Simulation summary

Calculations on orthorhombic HfTe4 (No. 72) with rev-vdW-DF2 yield a magnetic moment of 0.00 μB per formula unit.
With HSE06, we obtain for orthorhombic Cs2KAg2Cl5 (No. 71) a net magnetic moment of 0.00 μB/formula unit.
With r²SCAN+SOC, we obtain for tetragonal MnAgAl2 (No. 123) (remark: other calculations of this phase find no net moment) a total spin moment of 2.89 μB/formula unit.
With r²SCAN+rVV10, we obtain for monoclinic LiBe2(BO3)F2 (No. 5) a total spin moment of 0.00 μB per formula unit.
Calculations on LiMn2Sb2 (P-4m2) with r2SCAN yield a total magnetic moment of 9.0 μB per formula unit.
With LDA, we obtain for Ag2CuRu (I-4m2) (remark: another spin order may be lower) a total spin moment of 1.09 μB per formula unit.
With r2SCAN, we obtain for trigonal FeCo4Al (No. 156) a total spin moment of 9.68 μB per formula unit.
Calculations on tetragonal BaCd4Ge3 (No. 123) with r2SCAN yield a net magnetic moment of 0.00 μB/formula unit.